First-principles data

4Hb-tantalum disulfide, -0.5% equibiaxial strain in (0001) | r2SCAN+D3(BJ) | wavenumber of the lowest-lying optical phonon at the Brillouin zone centre (negative if imaginary): 19.47 cm-1
Ba2LaTaO6 (R-3), -1.2% biaxial strain in the (10-10) plane | MACE-MPA-0 (machine-learned potential) | wavenumber of the lowest-lying optical phonon at the Brillouin zone centre (negative if imaginary): 55.89 cm-1
tetragonal CuSr2O4 (No. 139), at a pressure of 16 GPa | r2SCAN | wavenumber of the lowest-lying optical phonon at the Brillouin zone centre (negative if imaginary): 146.9 cm-1
trigonal Ge4PbC3 (No. 156), constrained to the Ge4SnC3 lattice | GFN1-xTB (tight binding) | wavenumber of the lowest-lying optical phonon at the Brillouin zone centre (negative if imaginary): 37.53 cm-1
rhombohedral GaLuB2O6 (No. 148) | r2SCAN | wavenumber of the lowest-lying optical phonon at the Brillouin zone centre (negative if imaginary): 136.1 cm-1 | average lattice thermal conductivity at room temperature: 10.35 W/mK | κ_L (⊥ c, 300 K): 10.49 W/mK | lattice contribution to the c-axis thermal conductivity at room temperature: 10.06 W/mK | direction-averaged lattice contribution to the thermal conductivity at room temperature with every element isotopically pure: 10.47 W/mK
Ta5Cr (C2/m), +2% uniaxial strain along [001], other dimensions held | r2SCAN | wavenumber of the lowest-lying optical phonon at the Brillouin zone centre (negative if imaginary): 96.34 cm-1
ScTiP2 (R-3m) | r2SCAN | wavenumber of the lowest-lying optical phonon at the Brillouin zone centre (negative if imaginary): 195.7 cm-1
orthorhombic CdBe2SSe2 (No. 36), constrained to the Be2ZnSSe2 lattice | PET-MAD-S 1.6 (machine-learned potential) | wavenumber of the lowest-lying optical phonon at the Brillouin zone centre (negative if imaginary): 59.10 cm-1